Calculated properties

compound	space group	case	method	remark	result
Cu₃Sn₂Bi	P6₃/mmc, #194	-	r2SCAN+SOC	-	D(E) averaged from about 0.4 eV below to about 0.4 eV above EF 0.390 states/eV per atom
Ag₂V₃S₆Se	P31m, #157	neutral silver on the vanadium site (Ag_V), 36 atoms per supercell	DFT (LDA)	-	D(E) averaged from about 0.4 eV below to about 0.4 eV above EF 0.351 states/eV per atom
AlB2-type TaB2	P6/mmm	-	HISS	-	D(E) averaged from about 0.4 eV below to about 0.4 eV above EF 0.257 states/eV per atom
NbSn2S6	C2/m	Pb substituting for Sn, 1 in 12	r2SCAN+D3(BJ)	doubtful: the cells may differ in a second way, such as a distortion that only some of them made, so their differences needn't come from the stated change	D(E) averaged from about 0.4 eV below to about 0.4 eV above EF 0.236 states/eV per atom
FeSnPb2O6	R-3	R-3 order with 0% unlike pairs	rVV10	-	D(E) averaged from about 0.4 eV below to about 0.4 eV above EF 0.262 states/eV per atom; spin polarization near EF -91.80 %; maximum site-projected spin moment 1.603 Bohr magnetons
Ag₅Sn	R32, #155	-	hybrid DFT (HSE06)	-	D(E) averaged from about 0.4 eV below to about 0.4 eV above EF 0.243 states/eV per atom; highest Gamma-point phonon wavenumber of the calculated cell 152.2 cm⁻¹
Ta₂Sn₃Te₁₀	P-3m1, #164	biaxially strained by +1% in the (0001) plane	r2SCAN+D3(BJ)	-	D(E) averaged from about 0.4 eV below to about 0.4 eV above EF 0.487 states/eV per atom; strain energy per atom 1.620 meV atom⁻¹; mean in-plane normal stress in the tension-positive convention 0.914 GPa
MnCoSi₂	P4/mmm, #123	-	PBEsol+SOC	-	D(E) averaged from about 0.4 eV below to about 0.4 eV above EF 0.380 states/eV per atom
BaCuO2	P3121	neutral O interstitial, 36-atom cell	hybrid DFT (HSE06)	-	D(E) averaged from about 0.4 eV below to about 0.4 eV above EF 0.215 states/eV per atom
Ta₂Nb₄MoC₇	R-3m, #166	tin atom occupying a tantalum lattice site (Sn_Ta), Sn doping level: 16.7%	DFT (PBEsol)	-	D(E) averaged from about 0.4 eV below to about 0.4 eV above EF 0.363 states/eV per atom
FeCo₃Ni	Pmm2, #25	-	HISS	not the ground state	D(E) averaged from about 0.4 eV below to about 0.4 eV above EF 0.287 states/eV per atom; spin polarization near EF 1.01 %; maximum site-projected spin moment 3.227 Bohr magnetons
HfZr₄TiN₆	P3m1, #156	neutral zirconium vacancy defect (v_Zr) (site 2 of 4), 36 atoms per supercell	DFT (r2SCAN)	-	D(E) averaged from about 0.4 eV below to about 0.4 eV above EF 0.312 states/eV per atom
La5As4Sb	Immm	neutral Sb vacancy, 50-atom cell	DFT (PBEsol)	-	D(E) averaged from about 0.4 eV below to about 0.4 eV above EF 0.233 states/eV per atom
dinickel boride (Ni₂B)	Fm-3m, #225	neutral boron vacancy defect (v_B), 24 atoms per supercell	SCAN	-	D(E) averaged from about 0.4 eV below to about 0.4 eV above EF 0.529 states/eV per atom
WRu2In	Fm-3m	-	DFT (PBEsol)	-	D(E) averaged from about 0.4 eV below to about 0.4 eV above EF 1.167 states/eV per atom
Y₂Pd₂Pt₄Si	C2/m, #12	-	SOGGA11	-	D(E) averaged from about 0.4 eV below to about 0.4 eV above EF 0.313 states/eV per atom
L12 TiZn3	Pm-3m	-	hybrid DFT (HSE06)	-	D(E) averaged from about 0.4 eV below to about 0.4 eV above EF 0.564 states/eV per atom
Ba₃GaO₅	I4/mcm, #140	-	AM05	-	D(E) averaged from about 0.4 eV below to about 0.4 eV above EF 1.028 states/eV per atom
Ga₄SnSe₈	R3m, #160	-	DFT (PBEsol)	-	D(E) averaged from about 0.4 eV below to about 0.4 eV above EF 0.293 states/eV per atom
TaVCu6Zn4	I4/mmm	-	MS-B86bl	-	D(E) averaged from about 0.4 eV below to about 0.4 eV above EF 0.487 states/eV per atom
Y₄CuSn₈	Pmm2, #25	hafnium atom occupying an yttrium lattice site (Hf_Y) (site 3 of 4), 1 of 8 replaced	r2SCAN+D3(BJ)	-	D(E) averaged from about 0.4 eV below to about 0.4 eV above EF 0.327 states/eV per atom
NbReMo₂Se₈	Pmm2, #25	-	DFT (PBEsol)	-	D(E) averaged from about 0.4 eV below to about 0.4 eV above EF 0.417 states/eV per atom
HfTiMn4	F-43m	neutral Hf-on-Ti antisite, 24-atom cell	MS-B86bl	doubtful	D(E) averaged from about 0.4 eV below to about 0.4 eV above EF 0.879 states/eV per atom; spin polarization near EF 23.78 %; total magnetic moment per cell 12.43 Bohr magnetons; maximum site-projected spin moment 1.099 Bohr magnetons
ditungsten boride (W₂B)	Pbcn, #60	-	DFT (r2SCAN)	-	D(E) averaged from about 0.4 eV below to about 0.4 eV above EF 0.394 states/eV per atom
Ir₂Rh₄Al₃Ge₃	Pmmm, #47	-	DFT (PBEsol)	-	D(E) averaged from about 0.4 eV below to about 0.4 eV above EF 0.357 states/eV per atom; Voigt–Reuss–Hill shear modulus 73.14 GPa; VRH Young's modulus 197.2 GPa; polycrystalline Poisson's ratio ν (Hill average) 0.348; vL (polycrystal) 5.330 km/s; aggregate shear-wave velocity VS 2.571 km/s
FeCo9Pt2	P3m1	+1% biaxial strain in the (11-20) plane	DFT (PBEsol)	-	D(E) averaged from about 0.4 eV below to about 0.4 eV above EF 0.980 states/eV per atom; spin polarization near EF -53.52 %; maximum site-projected spin moment 2.668 Bohr magnetons; strain energy per atom 3.112 meV atom⁻¹; mean in-plane normal stress in the tension-positive convention 4.111 GPa
W3Mo2GeSi9	Fmm2	-	HSE12s	-	D(E) averaged from about 0.4 eV below to about 0.4 eV above EF 0.069 states/eV per atom
Sr₃Cu₃Zn₈	Immm, #71	aluminum atom occupying a zinc lattice site (Al_Zn) (4-fold site), Al doping level: 6.25%	DFT (PBEsol)	-	D(E) averaged from about 0.4 eV below to about 0.4 eV above EF 0.453 states/eV per atom
ZrNb₂Si₂C₅	P3m1, #156	P3m1 ordering, 40% unlike pairs	hybrid DFT (HSE06)	-	D(E) averaged from about 0.4 eV below to about 0.4 eV above EF 0.198 states/eV per atom
Ta₃V₃Rh₂	R32, #155	-	hybrid DFT (HSE06)	doubtful: the average over energy may be far from the value at the Fermi level itself, and can even change the other way	D(E) averaged from about 0.4 eV below to about 0.4 eV above EF 0.506 states/eV per atom
RhBi₄	C2/m, #12	neutral rhodium vacancy defect (v_Rh), 30 atoms per supercell	hybrid DFT (HSE06)	-	D(E) averaged from about 0.4 eV below to about 0.4 eV above EF 0.464 states/eV per atom
NiPtIr₁₂	P-1, #2	at the lattice parameters of NiPtCu₁₂	N12	-	D(E) averaged from about 0.4 eV below to about 0.4 eV above EF 0.820 states/eV per atom